1. TiN(001) on W2C(101) (ζ-Fe2N structure): r2SCAN+rVV10 work of separation 3.08 J/m², work of adhesion (at most twice the metal's surface energy) 3.08 J/m², contact angle 43 degrees, spacing 1.92 Å
2. Bi(0001) on ZnF2(110) (rutile structure): r2SCAN+rVV10 (remark: this method failed a lab check: a work of adhesion's change between two substrates) work of separation 0.340 J/m², work of adhesion (at most twice the metal's surface energy) 0.340 J/m², contact angle 84.6 degrees
3. BiI3(0001) on top of Bi2Se3(0001): r2SCAN+rVV10 work of separation 0.252 J/m², shortest distance across 3.84 Å, interface dipole -0.153 eV
4. Co2Si(001) on top of HoS(100): r2SCAN+rVV10 work of separation 2.24 J/m², shortest distance across 2.33 Å, contact potential 2.42 eV
5. Pnma Ir3Si4(100) on Pmmn Ag3Sn(001): r2SCAN+rVV10 work of separation 2.05 J/m², shortest distance across 2.36 Å, contact potential 0.30 eV
6. hexagonal MoS2(0001) on top of InAs(111)A: r2SCAN+rVV10 work of separation 0.364 J/m², shortest distance across 3.22 Å, interface dipole 0.423 eV
7. Sn(110) on top of WSi2(101), coincidence cell 2: r2SCAN+rVV10 work of separation 1.85 J/m², shortest distance across 2.66 Å, contact potential -0.613 eV
8. ZnSiN2(010) on top of Cr2O3(01-12): r2SCAN+rVV10 work of separation 3.41 J/m², shortest distance across 1.74 Å, interface dipole 0.606 eV